At the r2SCAN meta-GGA level, trigonal SrBi₂O₆ (space group P-31m) shows a Fröhlich α (electrons) of 1.71, a conduction-band polaron binding energy of 89 meV, an e⁻ polaron eff. mass of 0.57 m₀, a valence-band Fröhlich constant of 5.52 and a mean polar LO phonon energy of 51 meV.

According to r2SCAN with HSE06 band edges, Mg on Ga's site in defect chalcopyrite ZnGa2S4 (space group I-4) (site 2b at 0 0 0.5, in the growth that favours it most) (remark: further charges may be stable) has a formation energy (EF = Eg/2) of 0.44 eV.

According to r2SCAN meta-GGA, triclinic Ag₄Au₂Ga (space group P-1) has an average Bader volume of Ag of 16.6 Å³, an average Bader volume of Au of 19.4 Å³ and an average Bader volume of Ga of 15.0 Å³.

At the r2SCAN meta-GGA level, tetragonal ZrRh₂Ag (space group P4/mmm) shows a maximum ρλ over the transport axes of 17.7 ×10⁻¹⁶ Ω m².

According to r2SCAN meta-GGA, the orthorhombic LiMgAsO₄ (010) surface (space group Pnma) (outermost layer half a plane of Li, subsurface O, from the bulk band edges) has a surface electron affinity χ of 2.82 eV.

According to r2SCAN shifted to the HSE06 gap, monoclinic Cs₃NaMg₂Pb₂ (space group Pm) has a calculated energy difference ΔE (absorption onset minus band gap) of 0.44 eV, a lowest photon energy with direct absorption coefficient α_dir ≥ 10 μm⁻¹ of 1.24 eV, a direct contribution to the absorption coefficient at 589 nm of 63 per μm and a maximum theoretical PV efficiency for a 0.5-micrometer-thick absorber (direct absorption only) of 1.9 %.

At the r2SCAN+rVV10 with HSE06 band edges level, praseodymium on the silver site in tetragonal AgInGeTe₄ (space group I-4) (remark: further charges may be stable; 4f levels left out) shows a double donor level (2+/+) above Ev of 0.74 eV and a double donor level (2+/+) below Ec of 0.60 eV.

At the r2SCAN meta-GGA level, Si→Sb substitution at the TiC(111)∥4H-SiC(000-1) interface (3.05×10¹⁴ atoms/cm²) (remark: a nearly equal site gives another shift; the Fermi level reaches a band edge; the cell has a built-in field; an idealized interface; this method failed its lab check on Si and Ge) shows an electron Schottky barrier height of -0.30 eV and a p-type SBH of 2.90 eV.

At the r2SCAN+rVV10 level, BaTeSe3 (space group Pnma) shows a calculated Eg (direct) of 1.53 eV and a calculated Eg (with SOC) of 1.40 eV.

According to r2SCAN meta-GGA, tetragonal TiNb₂V (space group P4/mmm) has a Vzz at the Ti nucleus of 0.08 ×10²¹ V/m², an EFG asymmetry parameter η at the Ti site of 0.00, a Ti quadrupolar coupling magnitude of 0.484 MHz, a highest Ti NQR frequency of 0.104 MHz, a Vzz at the Nb nucleus of -0.02 ×10²¹ V/m² and a Vzz at the V nucleus of 0.20 ×10²¹ V/m².

At the DFT (PBEsol) level, orthorhombic InGa₃P₂As₂ (space group Amm2) shows a lowest optical phonon frequency at Γ (imaginary shown as negative) of 53.92 cm^-1.

At the r2SCAN meta-GGA level, tetragonal CaLa₂Zn₂ (space group P4/mbm) shows a Vzz at the Ca nucleus of 2.28 ×10²¹ V/m², an EFG asymmetry parameter η at the Ca site of 0.00, a Ca quadrupolar coupling magnitude of 2.25 MHz, a highest Ca NQR frequency of 0.481 MHz, a Vzz at the La nucleus of -6.21 ×10²¹ V/m² and an EFG asymmetry parameter η at the La site of 0.84.

At the r2SCAN meta-GGA level, cubic CaLaPtAu (space group F-43m) shows an ε2 at 3 eV excluding the intraband (Drude) term of 9.1 and an ε2 at 5 eV excluding the intraband (Drude) term of 9.1.

According to r2SCAN meta-GGA, BiRuSe (space group P21/c) has a √⟨u_a²⟩ of Se at 298 K of 0.065 Å, an RMS atomic displacement (Se, b axis, 298 K) of 0.064 Å and a Se c-axis RMS displacement at 298 K of 0.064 Å.

According to r2SCAN meta-GGA, FrPdH2 (space group Cmcm) has a formation energy from the elements of -0.29 eV/atom.

At the r2SCAN meta-GGA level, a neutral Ag vacancy in AgZn2AlTe4 (space group I-42m) shows a net magnetic moment of the vacancy supercell relative to the pristine supercell of 0.00 Bohr magnetons.

At the r2SCAN+U+rVV10 level, orthorhombic (NH₄)₂TiF₅ (space group Pnma) shows a Vzz at the Ti nucleus of -3.92 ×10²¹ V/m², an EFG asymmetry parameter η at the Ti site of 0.47, a Ti quadrupolar coupling magnitude of 23.4 MHz and a highest Ti NQR frequency of 4.91 MHz.

According to r2SCAN+rVV10, glassy Si₀.₇Ge₀.₁₆Al₀.₁₄O₁.₉₃ (remark: a learned potential made the glass) has a dens. of 2.549 g cm⁻³, a Young's modulus E of 63.560 GPa, a cation coordination number (mean) of 4.005, an avg. bond length of 1.657 Å and a formation energy E_f of -2.760 eV/atom.

According to r2SCAN + spin-orbit coupling, monoclinic As₂Se₃ (space group C2/m) (remark: The undoped crystal's own electrons and holes change the coefficient by 10 μV/K or more up to 10¹⁸ per cm³ at 600 K and up to 10¹⁹ at 900 K, and the second set's often at heavier doping and lower temperature too. Those values, of which some even have their sign reversed, hang on the gap, and on giving electrons and holes the same relaxation time. r2SCAN usually makes a gap too narrow. HSE06 gives these bands a gap of 1.03 eV) has a 600 K conductivity-to-relaxation-time ratio (undoped) of 0.013 ×10¹⁸ per Ω m s and a 900 K conductivity-to-relaxation-time ratio (undoped) of 0.23 ×10¹⁸ per Ω m s.

At the HSE06 hybrid DFT level, double perovskite Ca₂CoTaO₆ shows a calculated Eg (direct) of 3.83 eV.

According to r2SCAN+rVV10, clausthalite (PbSe) has a compression modulus of 54 GPa. Experiment gives PbSe (Fm-3m) a bulk modulus of 54 GPa (cubic, from single-crystal elastic constants).

According to HSE06 hybrid DFT, tetragonal La₂Mn₂O₃Te₂ (space group I4/mmm) ((100) biaxial strain, ε = -0.8%) has a V/N of 19.9 Å^3/atom.

At the DD-RSH-CAM level, S on O's site in Ge(SeO3)2 (space group Pa-3) (remark: further charges may be stable) shows a transition level (4+/2+) above Ev of 2.08 eV, a transition level (4+/2+) below Ec of 4.87 eV, a transition level (2+/0) above Ev of 2.26 eV, a transition level (2+/0) below Ec of 4.69 eV, an acceptor level (0/-) above Ev of 5.99 eV and an acceptor level (0/-) below Ec of 0.96 eV.

At the r2SCAN+rVV10 level, K6CoS4 (space group P63mc) shows an average Bader volume of K of 22.0 Å³, an average Bader volume of Co of 13.4 Å³ and an average Bader volume of S of 38.3 Å³.

According to HSE06 + spin-orbit coupling, holes in Sr3Be2O5 (space group P21/c) has a max. power factor/τ (T = 300 K) of 8.7 ×10¹⁰ W/(m K² s) and a max. power factor/τ (T = 600 K) of 13 ×10¹⁰ W/(m K² s).

At the r2SCAN meta-GGA level, orthorhombic Cu₂SbAs (space group Amm2) shows an As quadrupolar coupling magnitude of 124 MHz and a highest As NQR frequency of 61.8 MHz.

At the r2SCAN meta-GGA level, K2SrV4O12 (space group P4/nbm) shows a m*_DOS (electrons) of 8.1 m₀, an effective density of states in the conduction band at 300 K of 5.8e+20 cm^-3, a ΔE to next CB of 0.00 eV, a hole effective mass of 11 m₀, a density of states effective mass of holes of 11 m₀ and an effective valence band density of states (300 K) of 8.8e+20 cm^-3.

According to r2SCAN+rVV10, Ba8As5Se (space group I-4) has a plasma frequency of 1.21 eV, a √⟨v_F²⟩ of 1.46 ×10⁵ m/s, a resistivity–mean free path product (ρλ) of 57.3 ×10⁻¹⁶ Ω m², a lowest Drude plasma frequency of 1.18 eV, a largest intraband plasma frequency of 1.27 eV and a ρλ product along the best axis of 49.9 ×10⁻¹⁶ Ω m².

According to r2SCAN+rVV10, a film of Cr(110) on rock salt-type VN(001) has a work of separation (WoS) of 2.65 J m-2, a work of adhesion (capped at twice the metal surface energy) of 2.65 J m-2, a Young's contact angle of 99 ° and an interfacial separation of 1.67 Å.

According to r2SCAN+rVV10 and r2SCAN, orthorhombic Ba₂In₅As₅ (space group Pnma) has a Fröhlich α (electrons) of 0.486, a conduction-band polaron binding energy of 9.4 meV, an e⁻ polaron eff. mass of 0.29 m₀, a valence-band Fröhlich constant of 0.796, an E_bind of the hole polaron of 16 meV and a mean polar LO phonon energy of 20 meV.

At the r2SCAN meta-GGA level, strontium on the lanthanum site in tetragonal LaGa₂Al₂ (space group I4/mmm) (substitution level 1/9) shows a DOS within ~0.4 eV of EF of 0.412 states/eV per atom.

According to PET-OMat-S (machine-learned potential), TiZnIn2 (space group P4/mmm) has a lowest optical phonon frequency at Γ (imaginary shown as negative) of 93.70 cm^-1.